TlHF₃ (space group No. 15) by r²SCAN => per-atom electron population of the occupied F(2p) states 5.6, occupied F 2p band centre relative to the VBM -3.26 eV
ordered NiSn₀.₅Ge₀.₅ (space group No. 57) by r²SCAN => per-atom electron population of the occupied Ge(4s) states 1.5, occupied Ge 4s band centre relative to EF -9.01 eV, per-atom electron population of the occupied Ge(4p) states 2.9, occupied Ge 4p band centre relative to EF -3.81 eV
PaTi2O6 (space group P-31m) by r²SCAN => per-atom electron population of the occupied O(2p) states 4.8, occupied O 2p band centre relative to the VBM -5.18 eV
Ca₃MoO₆ (calcium molybdenum oxide) (space group No. 14) by r²SCAN => per-atom electron population of the occupied Mo(4d) states 3.3, occupied Mo 4d band centre relative to the VBM -3.93 eV, per-atom electron population of the occupied O(2p) states 5.1, occupied O 2p band centre relative to the VBM -1.71 eV
V4AuGa (space group Cmmm) by r²SCAN => per-atom electron population of the occupied V(3d) states 3.9, occupied V 3d band centre relative to EF -1.49 eV, per-atom electron population of the occupied Au(5d) states 9.5, occupied Au 5d band centre relative to EF -5.60 eV, per-atom electron population of the occupied Ga(4s) states 1.3, occupied Ga 4s band centre relative to EF -6.89 eV
La2RuInC (space group P4/mmm) by r²SCAN => per-atom electron population of the occupied La(5d) states 2.1, occupied La 5d band centre relative to EF -2.28 eV, per-atom electron population of the occupied La(4f) states 0.2, occupied La 4f band centre relative to EF -1.59 eV, per-atom electron population of the occupied Ru(4d) states 7.1, occupied Ru 4d band centre relative to EF -2.26 eV
WMo2Te6 (space group P-6m2) by r2SCAN+rVV10 => per-atom electron population of the occupied Te(5p) states 4.1, occupied Te 5p band centre relative to the VBM -3.12 eV
Zr6Ru7Ga16 (space group Fm-3m) by r²SCAN => per-atom electron population of the occupied Ga(4p) states 2.1, occupied Ga 4p band centre relative to EF -3.71 eV
Ir4Zn2InSn (space group P4/mmm) by r²SCAN => per-atom electron population of the occupied Ir(5d) states 8.3, occupied Ir 5d band centre relative to EF -2.92 eV, per-atom electron population of the occupied Zn(3d) states 10, occupied Zn 3d band centre relative to EF -7.47 eV, per-atom electron population of the occupied In(5s) states 1.2, occupied In 5s band centre relative to EF -7.47 eV
C₁₉H₁₄N₂O₂ (space group No. 2) by r2SCAN+rVV10 => per-atom electron population of the occupied C(2p) states 2.7, occupied C 2p band centre relative to the VBM -5.16 eV, per-atom electron population of the occupied H(1s) states 0.7, occupied H 1s band centre relative to the VBM -5.89 eV, per-atom electron population of the occupied O(2p) states 4.6, occupied O 2p band centre relative to the VBM -3.58 eV
La₃AgFe₄O₁₂ (lanthanum silver iron oxide) (space group No. 6) by r2SCAN+U => per-atom electron population of the occupied Fe(3d) states 5.6, occupied Fe 3d band centre relative to EF -6.18 eV, per-atom electron population of the occupied O(2p) states 5.0, occupied O 2p band centre relative to EF -3.11 eV
Eu2CdZn (space group P4/mmm) by r²SCAN => per-atom electron population of the occupied Zn(3d) states 10, occupied Zn 3d band centre relative to EF -7.13 eV
CuCoTe4 (space group C2/m) by r²SCAN => per-atom electron population of the occupied Cu(3d) states 9.7, occupied Cu 3d band centre relative to EF -3.27 eV, per-atom electron population of the occupied Co(3d) states 8.0, occupied Co 3d band centre relative to EF -1.77 eV, per-atom electron population of the occupied Te(5s) states 1.9, occupied Te 5s band centre relative to EF -11.65 eV
ThCd2Pb (space group P4/mmm) by r²SCAN => per-atom electron population of the occupied Th(6d) states 3.5, occupied Th 6d band centre relative to EF -2.00 eV, per-atom electron population of the occupied Th(5f) states 0.4, occupied Th 5f band centre relative to EF -1.08 eV, per-atom electron population of the occupied Cd(4d) states 9.9, occupied Cd 4d band centre relative to EF -8.99 eV
AgVICl₆ (space group No. 1) by r2SCAN+rVV10 => per-atom electron population of the occupied Ag(4d) states 9.9, occupied Ag 4d band centre relative to the VBM -2.24 eV, per-atom electron population of the occupied V(3d) states 3.5, occupied V 3d band centre relative to the VBM -3.11 eV, per-atom electron population of the occupied I(5p) states 4.7, occupied I 5p band centre relative to the VBM -2.18 eV
Mg₂PtAu₄ intermetallic (space group No. 139) by r²SCAN => per-atom electron population of the occupied Pt(5d) states 9.3, occupied Pt 5d band centre relative to EF -3.41 eV, per-atom electron population of the occupied Au(5d) states 9.8, occupied Au 5d band centre relative to EF -4.92 eV